Simulation summary

Tl2PdBr3F (Amm2) / r2SCAN+rVV10 / energy separation ΔE to the next valence band: 0.35 eV
CaTlNaCl4 (Imma) / r2SCAN+rVV10 / 6s-projected electron count per Tl site in the occupied bands: 2.0 / band center ε_6s − E_VBM of occupied Tl states: -2.88 eV / 6p-projected electron count per Tl site in the occupied bands: 0.7 / 3p-projected electron count per Cl site in the occupied bands: 5.7 / band center ε_3p − E_VBM of occupied Cl states: -1.98 eV
a-Co–Ni–Hf (59 at.% Co, 22 at.% Ni and 19 at.% Hf) / r2SCAN (remark: a learned potential made the glass) / density: 10.710 g/cm³ / formation energy per atom (E_form): -0.096 eV atom⁻¹
CaCu5-type Co5Y / r2SCAN+SOC / magnetocrystalline anisotropy coefficient: 6.77 MJ/m³ / magnetic anisotropy ΔE: 0.70 meV per magnetic atom / μ₀H_K: 15 T / κ (magnetic hardness): 2.62 / upper bound on (BH)_max: 247 kJ/m³ / spin magnetisation: 1.11 T; vs measured: magnetic anisotropy constant 5.5 MJ/m³ (K1), saturation magnetisation 1.06 T (CaCu5 type, 298 K)